Simulation summary

ZnIn2 (space group Fm-3m); DFT-r2SCAN; closest Zn–In contact distance: 2.83 angstrom
orthorhombic MgRuB (magnesium ruthenium boride) (space group Fddd); DFT-r2SCAN; closest Ru–B contact distance: 2.13 angstrom; closest Mg–B contact distance: 2.43 angstrom